DFT (r2SCAN) predicts that fcc yttrium dihydride has a mean Bader basin volume V_Bader of Y of 15.8 Å^3 and a mean Bader basin volume V_Bader of H of 9.7 Å^3.

r2SCAN+U predicts that NbCrF6 (P-1) has a separation of the two highest valence bands in the VBM spin channel of 0.26 eV.

r2SCAN+rVV10 gives Pm-3m YB6(111)/R-3 MgPSe3(0001) (remark: this method failed a lab check: work of separation) a work of interfacial separation of 0.29 J m⁻².

DFT (r2SCAN) gives IrZrCa (P4/nmm) a density of 7.249 g cm⁻³, a mean nearest-neighbour distance of 2.801 angstrom, a lattice parameter a of 4.591 angstrom, a unit-cell parameter c of 7.032 angstrom and a Zr-site bond length averaged over the 4 nearest neighbours of 2.664 angstrom.

DFT (r2SCAN) predicts that AgRh2Y2 (P4/mbm) has a (ρλ)_max (worst transport axis) of 18.2 ×10⁻¹⁶ Ω m².

DFT (r2SCAN) predicts that a sheet of Sn2S3Se has a directional harmonic mean hole mass ⟨1/mh*⟩⁻¹ of 0.364 mₑ.

PBEsol+DMFT gives bcc Fe (Im-3m) (+3% biaxial strain in the (110) plane, other dimensions held) a maximum PM-phase persistent d-shell moment of 1.821 μB and a maximum equal-time d-shell moment of 2.374 μB.

r2SCAN+U gives VTa2Ba3O9 (P-3m1) (T/K = 600) a lattice contribution to the thermal conductivity parallel to a of 3.9 W/(m·K), a κph ∥ b of 3.9 W/(m·K) and a c-axis lattice thermal conductivity of 3.3 W/(m·K).